| Compound | Symmetry | Functional | Result |
|---|---|---|---|
| HfNbCN | P-6m2 | DFT-PBE | volume of the conventional unit cell (Z = 1) 54.47 Å³ |
| D019 Fe3Ga | P63/mmc | DFT-PBEsol | volume of the conventional unit cell 92.32 Å³; number of atoms in the cell 8 |
| Ti2NbGe | P2_1/m | r²SCAN+D3(BJ)-ATM | volume of the conventional unit cell (8 atoms) 129.1 Å³ |
| half-Heusler GdPdBi | - | r²SCAN0 | volume of the conventional unit cell 301.2 Å³; number of atoms in the cell 12 |
| Cu2AlInF8 | Immm | BLYP | volume of the conventional unit cell 340.5 Å³; number of formula units Z 2 |
| Cd6ZnS7 | I-4m2 | DFT (LDA) | volume of the conventional unit cell (Z = 2) 650.1 Å³ |
| Li2IrGa | F-43m | AM05 | volume of the conventional unit cell 207.3 Å³; number of formula units Z 4 |
| Mn3PdPt2Ni6 | C2/m | r²SCAN+rVV10 | volume of the conventional unit cell (Z = 2) 297.1 Å³; volume per atom 12.38 Å³ |
| Ca2CuInO3S | P4/nmm | DFT-PBEsol | volume of the conventional unit cell (Z = 2) 238.1 Å³ |
| K2Sb3Te6 | C2/m | r²SCAN+rVV10 | volume of the conventional unit cell 807.4 Å³; number of atoms in the cell 22 |
| LaNiAl2 | Cmcm | BEEF-vdW | volume of the conventional unit cell (16 atoms) 320.7 Å³ |
| Gd2MoO5 | C2/m | DFT-r2SCAN | volume of the conventional unit cell 1310 Å³; number of formula units Z 12 |
| LiMgAuSn | F-43m | DFT-PBE | volume of the conventional unit cell 309.9 Å³; number of formula units Z 4; volume per atom 19.37 Å³ |
| HfWO4 | C2/m | DFT-PBEsol | volume of the conventional unit cell 318.7 Å³; number of atoms in the cell 24 |
| RhCu5 | P2/m | DFT-HSE06 | volume of the conventional unit cell 73.73 Å³; number of atoms in the cell 6; volume per atom 12.29 Å³ |
| CaSn2AsBi | P3m1 | DFT (LDA) | volume of the conventional unit cell (5 atoms) 145.8 Å³ |
| Ti4H5 | P-42m | DFT (LDA) | volume of the conventional unit cell (Z = 1) 77.44 Å³ |
| Co3ZnN | Pm-3m | DFT-PBE | volume of the conventional unit cell (5 atoms) 52.44 Å³; volume per atom 10.49 Å³ |
| ZrCuSiP | P4/nmm | GAM | volume of the conventional unit cell 113.0 Å³; number of formula units Z 2 |
| Ba6PdAg2 | P21/c | DFT-r2SCAN | volume of the conventional unit cell 826.2 Å³; number of formula units Z 2 |
| diamond-cubic Ge | Fd-3m | DFT-PBEsol | volume of the conventional unit cell (8 atoms) 182.7 Å³ |
| ideal β-cristobalite GeO2 | - | DFT-PBEsol | volume of the conventional unit cell (Z = 8) 515.0 Å³ |
| MgInPSe | R3m | r²SCAN+rVV10 | volume of the conventional unit cell (hexagonal axes) 311.4 Å³; number of atoms in the cell 12 |
| YLuV2O8 | I-4m2 | r²SCAN+D3(BJ)-ATM | volume of the conventional unit cell (24 atoms) 310.8 Å³ |
| WMoS6 | P4mm | PET-OMAD-S (machine-learned potential) | volume of the conventional unit cell 226.9 Å³; number of formula units Z 1; volume per atom 28.37 Å³ |
| Co5Ni2 | C2/m | PET-OMat-S (machine-learned potential) | volume of the conventional unit cell 151.4 Å³; number of formula units Z 2; volume per atom 10.81 Å³ |
| Sn2O3 | R-3 | rVV10 | volume of the conventional unit cell (hexagonal axes) 518.7 Å³; number of formula units Z 6 |
| RbSbO2 | C2/c | MS0 | volume of the conventional unit cell (16 atoms) 347.7 Å³ |
| NiCd4 | Im-3m | DFT-r2SCAN | volume of the conventional unit cell 218.2 Å³; number of atoms in the cell 10; volume per atom 21.82 Å³ |
| CaC2O5 | Cc | DFT-r2SCAN | volume of the conventional unit cell 355.8 Å³; number of formula units Z 4; volume per atom 11.12 Å³ |
| K2CoVF6 | I4/mmm | r²SCAN+rVV10 | volume of the conventional unit cell (Z = 2) 267.8 Å³ |
| Cu2ZnSiTe3S | Cm | DFT-HSE06 | volume of the conventional unit cell (Z = 2) 392.3 Å³ |